Calculated properties

[r2SCAN+SOC] Mg2Y3Sn (space group P-3m1): conventional cell volume = 160.4 Å³, number of formula units Z = 1
[PET-OMat-S (machine-learned potential)] AuBiIn (space group P6_3mc, hexagonal): conventional cell volume = 166.0 Å³, number of atoms in the cell = 6
[DFT-HSE06] As2Ca2Cd (space group Cmc2_1, orthorhombic): conventional cell volume = 513.6 Å³, number of atoms in the cell = 20
[DFT-PBEsol] Ge4Pt (space group P3_121, trigonal): conventional cell volume (Z = 3) = 266.7 Å³
[DFT-r2SCAN] ThAgHg (space group P63/mmc): conventional cell volume = 143.0 Å³, number of atoms in the cell = 6
[PET-MAD-S 1.6 (machine-learned potential)] C5TaTi4 (space group R-3m, rhombohedral): conventional cell volume (hexagonal axes) = 312.3 Å³, number of formula units Z = 3
[DFT-HSE06] Sc2InAlN4 (space group Pm): conventional cell volume = 107.4 Å³, number of formula units Z = 1
[DFT-PBEsol] IrLiS2 (space group R-3m, rhombohedral): conventional cell volume (hexagonal axes, Z = 3) = 189.1 Å³, volume per atom = 15.76 Å³
[HSE06+D3] MoOF3 (space group Imm2): conventional cell volume (Z = 2) = 133.7 Å³
[optB86b-vdW] Nb3MoS8 (space group Pm): conventional cell volume (12 atoms) = 226.1 Å³, volume per atom = 18.84 Å³
[DFT-r2SCAN] Ni5Sn4Zr4 (space group P-43m, cubic): conventional cell volume = 233.6 Å³, number of formula units Z = 1
[rVV10] HfPtSe6Sn (space group R3, rhombohedral): conventional cell volume (hexagonal axes, 27 atoms) = 688.4 Å³, volume per atom = 25.49 Å³
[DFT-r2SCAN] Ag2Au4Ra (space group I4/mmm, tetragonal): conventional cell volume = 305.3 Å³, number of atoms in the cell = 14, volume per atom = 21.81 Å³
[DFT-HSE06] HgO6Sr2W (space group Fm-3m, cubic): conventional cell volume (40 atoms) = 576.8 Å³
[DFT-PBE] GdNi2 (space group Fd-3m): conventional cell volume = 374.6 Å³, number of atoms in the cell = 24
[DFT-r2SCAN] KScMo2O8 (space group P-3m1): conventional cell volume = 208.3 Å³, number of formula units Z = 1
[MACE-MPA-0 (machine-learned potential)] CPb7 (space group Amm2, orthorhombic) (remark: doubtful: it relaxed to a cell whose proportions differ from the given one's by over 8%): conventional cell volume = 540.5 Å³, number of formula units Z = 2
[DFT-r2SCAN] Cu3NbSTe3 (space group R3m, rhombohedral): conventional cell volume (hexagonal axes) = 601.2 Å³, number of formula units Z = 3
[r2SCAN+rVV10] Cl6HRu (space group C2/m, monoclinic): conventional cell volume (Z = 2) = 354.2 Å³
[DFT-PBE] Li4Co3Ge (space group R32): conventional cell volume (hexagonal axes, 48 atoms) = 634.6 Å³, volume per atom = 13.22 Å³
[PET-OMAD-S+D3(BJ) (machine-learned potential)] BeSe (space group P4/nmm, tetragonal): conventional cell volume = 67.53 Å³, number of atoms in the cell = 4
[DFT-r2SCAN] CuOPTh (space group R-3m, rhombohedral): conventional cell volume (hexagonal axes) = 403.0 Å³, number of formula units Z = 6
[r2SCAN+rVV10] AuCs (space group Pm-3m, cubic): conventional cell volume (Z = 1) = 73.54 Å³, volume per atom = 36.77 Å³
[DFT-HSE06] Al4N3As (space group Cm): conventional cell volume = 207.4 Å³, number of atoms in the cell = 16